Calculated properties

According to MACE-MPA-0 (machine-learned potential), In2GaAlO6 (P-6m2) has a cell volume V (10 atoms) of 116.3 Å³.
According to PET-OMat-S (machine-learned potential), CoSrNO2 (#123) has a cell volume V of 58.28 Å³, a number of atoms in the cell of 5 and a volume per atom of 11.66 Å³.
At the r2SCAN+rVV10 level, RbRuCl6 (C2/c) shows a cell volume V of 810.9 Å³ and a number of formula units Z of 4.
At the PBE level, cubic VSrO3 shows a cell volume V of 57.50 Å³ and a number of formula units Z of 1.
According to r2SCAN, barium hexafluorozirconate (BaZrF6) (#225) has a cell volume V (Z = 4) of 786.2 Å³.
According to BEEF-vdW, CuZr4Mg (#123) has a cell volume V of 128.6 Å³ and a number of atoms in the cell of 6.
According to r2SCAN+rVV10, Mo4Te5Se3 (#6) has a cell volume V of 288.2 Å³, a number of formula units Z of 1 and a volume per atom of 24.02 Å³.
According to PET-MAD-S 1.6 (machine-learned potential), Si5C7 (#1) has a cell volume V (12 atoms) of 111.6 Å³.
According to r2SCAN+rVV10, InBiBa2Te5 (#36) has a cell volume V of 1324 Å³ and a number of atoms in the cell of 36.
According to r2SCAN, Hf2Ti4C3S3 (C2/c) has a cell volume V (Z = 4) of 639.8 Å³.
At the r2SCAN+D4 level, orthorhombic potassium perchlorate shows a cell volume V (24 atoms) of 350.4 Å³ and a volume per atom of 14.60 Å³.
At the r2SCAN level, D03 tricopper antimonide shows a cell volume V (Z = 4) of 235.3 Å³.
At the PET-OMat-S (machine-learned potential) level, Mo8N5 (P-4m2) shows a cell volume V (Z = 1) of 150.6 Å³ and a volume per atom of 11.59 Å³.
At the r2SCAN level, Ag3Au (#12) shows a cell volume V (8 atoms) of 138.6 Å³.
At the LDA level, CuMg (#63) shows a cell volume V (Z = 4) of 120.6 Å³ and a volume per atom of 15.08 Å³.
According to r2SCAN, FeMn2H2 (#139) has a cell volume V (Z = 2) of 90.10 Å³.
According to MACE-MPA-0 (machine-learned potential), RuWTi2 (#123) has a cell volume V (4 atoms) of 61.03 Å³.
At the r2SCANh level, NbLiO2F2 (#4) shows a cell volume V of 135.5 Å³ and a number of formula units Z of 2.
According to r2SCAN, Ti2B3 (#63) has a cell volume V of 186.4 Å³ and a number of atoms in the cell of 20.
According to r2SCAN, InIr2Ac2 (#127) has a cell volume V of 260.0 Å³, a number of formula units Z of 2 and a volume per atom of 26.00 Å³.
According to PBEsol, ZrCuP2 (#129) has a cell volume V of 117.0 Å³ and a number of formula units Z of 2.
At the optB88-vdW level, PtBi2 (I4/mmm) shows a cell volume V of 160.6 Å³ and a number of atoms in the cell of 6.
At the rVV10 level, In3GaP4 (Pmm2) shows a cell volume V of 201.9 Å³, a number of formula units Z of 1 and a volume per atom of 25.23 Å³.
According to vdW-DF-cx, bismuth antimonate (BiSbO4) (#65) has a cell volume V of 179.3 Å³ and a number of atoms in the cell of 12.
At the r2SCAN level, V2ZrN (#129) shows a cell volume V of 104.2 Å³ and a number of formula units Z of 2.
At the SevenNet-0 (machine-learned potential) level, BiSc2La2Sb (#107) shows a cell volume V of 356.0 Å³ and a number of formula units Z of 2.
According to optB88-vdW, B1 indium nitride has a cell volume V of 106.3 Å³ and a number of formula units Z of 4.
At the PBEsol level, Ru2MgCaO6 (#149) (remark: not the ground state) shows a cell volume V (10 atoms) of 119.8 Å³ and a volume per atom of 11.98 Å³.
At the PBEsol level, Ag2Ni2CaSrSi4 (#21) shows a cell volume V of 344.5 Å³ and a number of formula units Z of 2.
At the PET-OMat-S (machine-learned potential) level, In2Ga2As2BiSb (#6) shows a cell volume V (Z = 1) of 245.3 Å³.
According to r2SCAN, Zn5Au4Ag2 (#10) has a cell volume V (11 atoms) of 180.8 Å³.
At the r2SCAN+rVV10 level, AcPb2Br2F5 (#12) shows a cell volume V (40 atoms) of 744.4 Å³.